With r2SCAN+rVV10 shifted to the HSE06 gap, we obtain for Tl3TiCl7 in Cm a refractive index (589 nm, nearly ⊥ bc plane) of 2.20, an index of refraction for b-polarized light (589 nm) of 2.38 and a refractive index at 5° from [001] at a wavelength of 589 nm of 2.55.
With r2SCAN shifted to the HSE06 gap, we obtain for Ho2O2(SO4) in C2/c an index of refraction for 589 nm light polarized perpendicular to the bc-plane of 1.83, a n_c(589 nm) of 1.88 and an index of refraction for b-polarized light (589 nm) of 1.89.
With r2SCAN shifted to the HSE06 gap, we obtain for lanthanum silver fluoride (La2AgF8) in C2/m a refractive index at 589 nm for light polarized nearly perpendicular to the ab plane of 1.53, a refractive index at 589 nm for light polarized at 7° to a of 1.62 and a principal refractive index at 589 nm (6° from b) of 1.66.
With r2SCAN+rVV10 shifted to the HSE06 gap, we obtain for HfRb2I4Br2 in I4/mmm a refractive index at 589 nm (E ⊥ c) of 2.14 and a n_c(589 nm) of 2.06.
With r2SCAN+rVV10 shifted to the HSE06 gap, we obtain for rubidium palladium selenide (Rb2Pd3Se4) in Fmmm a refractive index at 589 nm for light polarized along a of 3.11, an index of refraction for b-polarized light (589 nm) of 3.21 and a n_c(589 nm) of 3.93.
With r2SCAN shifted to the HSE06 gap, we obtain for sodium titanium oxide (Na2Ti3O7) in P21/m an index of refraction for b-polarized light (589 nm) of 2.03, a refractive index at 589 nm for light polarized at 33° to a of 2.07 and a refractive index at 22° from [001] at a wavelength of 589 nm of 2.11.
Calculations on K2DyBiS4 in P2/m with r2SCAN+rVV10 shifted to the HSE06 gap yield a refractive index at 589 nm for light polarized nearly perpendicular to the ab plane of 2.44, an index of refraction for b-polarized light (589 nm) of 2.70 and a refractive index at 589 nm for light polarized at 4° to a of 2.70.
With r2SCAN+rVV10 shifted to the HSE06 gap, we obtain for C6H14ClNO3Zn in P-1 a refractive index (589 nm, nearly ⊥ bc plane) of 1.61, a principal refractive index at 589 nm (5° from b) of 1.62 and a refractive index at 4° from [001] at a wavelength of 589 nm of 1.65.
Calculations on Na3LaPu2Se6 in C2/m with r2SCAN+rVV10 shifted to the HSE06 gap yield a refractive index at 589 nm for light polarized nearly perpendicular to the ab plane of 2.27, a refractive index at 589 nm for light polarized at 5° to a of 2.53 and an index of refraction for b-polarized light (589 nm) of 2.56.
With r2SCAN shifted to the HSE06 gap, we obtain for MgSnP2O7 in P21/c an index of refraction for b-polarized light (589 nm) of 1.78, a refractive index at 4° from [001] at a wavelength of 589 nm of 1.79 and a refractive index (589 nm, nearly ⊥ bc plane) of 1.83.
With r2SCAN+U shifted to the HSE06 gap, we obtain for BeFeGe2O6 in C2/c a refractive index at 24° from [001] at a wavelength of 589 nm of 1.81, a refractive index at 589 nm for light polarized at 46° to a of 1.82 and an index of refraction for b-polarized light (589 nm) of 1.83.
Calculations on lanthanum osmium iodide (La6OsI10) in P-1 with r2SCAN+rVV10 shifted to the HSE06 gap yield a refractive index at 15° from [001] at a wavelength of 589 nm of 2.05, a refractive index at 589 nm for light polarized at 17° to a of 2.18 and a principal refractive index at 589 nm (33° from b) of 2.48.
Calculations on uranium molybdenum oxide (UMoO5) in C2/c with r2SCAN+U shifted to the HSE06 gap yield a n_c(589 nm) of 0.87, an index of refraction for b-polarized light (589 nm) of 1.87 and an index of refraction for 589 nm light polarized perpendicular to the bc-plane of 2.84.
Calculations on B8O in Pm with r2SCAN shifted to the HSE06 gap yield a refractive index at 22° from [001] at a wavelength of 589 nm of 2.57, a refractive index at 589 nm for light polarized at 25° to a of 2.58 and an index of refraction for b-polarized light (589 nm) of 2.59.
With r2SCAN+rVV10 shifted to the HSE06 gap, we obtain for sodium lead neptunium bromide (NaPbNpBr6) in P-31c a refractive index at 589 nm (E ⊥ c) of 1.92 and a n_c(589 nm) of 1.90.
With r2SCAN shifted to the HSE06 gap, we obtain for sodium lead osmium oxide (Na2PbOsO6) in C2/m a refractive index at 54° from [001] at a wavelength of 589 nm of 1.82, an index of refraction for b-polarized light (589 nm) of 2.21 and a refractive index at 589 nm for light polarized at 21° to a of 2.33.
With r2SCAN+rVV10 shifted to the HSE06 gap, we obtain for barium silver phosphide (Ba2AgP) in R-3m a refractive index at 589 nm (E ⊥ c) of 4.07 and a n_c(589 nm) of 4.31.
With r2SCAN+rVV10 shifted to the HSE06 gap, we obtain for mercury niobium iodide (HgNbI6) in C2/m a refractive index at 51° from [001] at a wavelength of 589 nm of 1.39, a principal refractive index at 589 nm (19° from b) of 3.08 and a refractive index at 589 nm for light polarized at 34° to a of 3.44.
With r2SCAN shifted to the HSE06 gap, we obtain for rubidium manganese neptunium oxide (RbMnNpO6) in P312 a refractive index at 589 nm (E ⊥ c) of 2.24 and a n_c(589 nm) of 1.91.
With r2SCAN shifted to the HSE06 gap, we obtain for yttrium copper tin sulfide (YCuSnS3) in Cmcm a refractive index at 589 nm for light polarized along a of 3.49, an index of refraction for b-polarized light (589 nm) of 3.34 and a n_c(589 nm) of 3.22.
With r2SCAN+rVV10 shifted to the HSE06 gap, we obtain for tin oxide (Sn3O4) in P21/c a refractive index at 589 nm for light polarized at 19° to a of 2.40, a refractive index at 15° from [001] at a wavelength of 589 nm of 2.59 and an index of refraction for b-polarized light (589 nm) of 2.60.
With r2SCAN shifted to the HSE06 gap, we obtain for Ba6PtRu2O12Cl2 in P-3m1 a refractive index at 589 nm (E ⊥ c) of 2.09 and a n_c(589 nm) of 2.13.
With r2SCAN shifted to the HSE06 gap, we obtain for SrMg2MoN4 in Pmn21 a refractive index at 589 nm for light polarized along a of 2.39, an index of refraction for b-polarized light (589 nm) of 2.38 and a n_c(589 nm) of 2.39.
With r2SCAN shifted to the HSE06 gap, we obtain for magnesium tin tantalum oxide (Mg2SnTa2O8) in C2/c an index of refraction for b-polarized light (589 nm) of 2.13, a refractive index at 17° from [001] at a wavelength of 589 nm of 2.15 and a refractive index at 589 nm for light polarized at 19° to a of 2.23.